DFT results

Ag2ScY (P4/mmm) by DFT (r2SCAN) → ω_p 4.89 eV, rms Fermi velocity ⟨v_F²⟩^(1/2) 5.77 ×10⁵ m/s, interconnect figure of merit ρλ 12.2 ×10⁻¹⁶ Ω m², minimum unscreened plasma frequency 4.79 eV, maximum plasma frequency 5.08 eV, ρ × λ (best axis) 11.0 ×10⁻¹⁶ Ω m²
LiLa2ThS5 (Cmc21) by DFT (r2SCAN) → ω_p 1.77 eV, rms Fermi velocity ⟨v_F²⟩^(1/2) 3.72 ×10⁵ m/s, interconnect figure of merit ρλ 65.2 ×10⁻¹⁶ Ω m², minimum unscreened plasma frequency 0.28 eV, maximum plasma frequency 2.71 eV, ρ × λ (best axis) 30.5 ×10⁻¹⁶ Ω m²
NiSeY2 (Cmcm) by DFT (r2SCAN) → ω_p 2.78 eV, rms Fermi velocity ⟨v_F²⟩^(1/2) 2.93 ×10⁵ m/s, interconnect figure of merit ρλ 20.0 ×10⁻¹⁶ Ω m², minimum unscreened plasma frequency 1.77 eV, maximum plasma frequency 3.26 eV, ρ × λ (best axis) 14.2 ×10⁻¹⁶ Ω m²
CrNbPt2 (P4/mmm) by DFT (r2SCAN) → ω_p 5.00 eV, rms Fermi velocity ⟨v_F²⟩^(1/2) 4.13 ×10⁵ m/s, interconnect figure of merit ρλ 9.62 ×10⁻¹⁶ Ω m², minimum unscreened plasma frequency 4.57 eV, maximum plasma frequency 5.76 eV, ρ × λ (best axis) 7.94 ×10⁻¹⁶ Ω m²
Ca2CuGa4Pt3 (P-4m2) by DFT (r2SCAN) → ω_p 4.88 eV, rms Fermi velocity ⟨v_F²⟩^(1/2) 6.09 ×10⁵ m/s, interconnect figure of merit ρλ 13.2 ×10⁻¹⁶ Ω m², minimum unscreened plasma frequency 3.74 eV, maximum plasma frequency 5.36 eV, ρ × λ (best axis) 10.6 ×10⁻¹⁶ Ω m²
Ge2RhSe2Te2 (C2/m) by r2SCAN+rVV10 → ω_p 2.73 eV, rms Fermi velocity ⟨v_F²⟩^(1/2) 4.72 ×10⁵ m/s, interconnect figure of merit ρλ 32.4 ×10⁻¹⁶ Ω m², minimum unscreened plasma frequency 2.29 eV, maximum plasma frequency 3.32 eV, ρ × λ (best axis) 21.8 ×10⁻¹⁶ Ω m²
Al8Y3Zr (R3m) by DFT (r2SCAN) → ω_p 2.73 eV, rms Fermi velocity ⟨v_F²⟩^(1/2) 3.88 ×10⁵ m/s, interconnect figure of merit ρλ 26.8 ×10⁻¹⁶ Ω m², minimum unscreened plasma frequency 2.22 eV, maximum plasma frequency 2.96 eV, ρ × λ (best axis) 23.2 ×10⁻¹⁶ Ω m²
AuGe2LaPd (P4/nmm) by DFT (r2SCAN) → ω_p 4.97 eV, rms Fermi velocity ⟨v_F²⟩^(1/2) 7.23 ×10⁵ m/s, interconnect figure of merit ρλ 15.0 ×10⁻¹⁶ Ω m², minimum unscreened plasma frequency 3.99 eV, maximum plasma frequency 5.40 eV, ρ × λ (best axis) 12.9 ×10⁻¹⁶ Ω m²
ZrPdIn (P63/mmc) by DFT (r2SCAN) → ω_p 4.94 eV, rms Fermi velocity ⟨v_F²⟩^(1/2) 5.99 ×10⁵ m/s, interconnect figure of merit ρλ 12.6 ×10⁻¹⁶ Ω m², minimum unscreened plasma frequency 2.89 eV, maximum plasma frequency 7.52 eV, ρ × λ (best axis) 5.92 ×10⁻¹⁶ Ω m²
NbRh6Pt2 (C2/m) by DFT (r2SCAN) → ω_p 4.29 eV, rms Fermi velocity ⟨v_F²⟩^(1/2) 3.19 ×10⁵ m/s, interconnect figure of merit ρλ 9.51 ×10⁻¹⁶ Ω m², minimum unscreened plasma frequency 4.09 eV, maximum plasma frequency 4.40 eV, ρ × λ (best axis) 8.94 ×10⁻¹⁶ Ω m²
Au4LaPt2 (I4/mmm) by DFT (r2SCAN) → ω_p 4.53 eV, rms Fermi velocity ⟨v_F²⟩^(1/2) 6.48 ×10⁵ m/s, interconnect figure of merit ρλ 16.5 ×10⁻¹⁶ Ω m², minimum unscreened plasma frequency 2.82 eV, maximum plasma frequency 5.18 eV, ρ × λ (best axis) 13.0 ×10⁻¹⁶ Ω m²
Cu2FeO4 (I41/amd) by r2SCAN+U → ω_p 1.97 eV, rms Fermi velocity ⟨v_F²⟩^(1/2) 2.11 ×10⁵ m/s, interconnect figure of merit ρλ 29.2 ×10⁻¹⁶ Ω m², minimum unscreened plasma frequency 0.40 eV, maximum plasma frequency 2.40 eV, ρ × λ (best axis) 19.7 ×10⁻¹⁶ Ω m²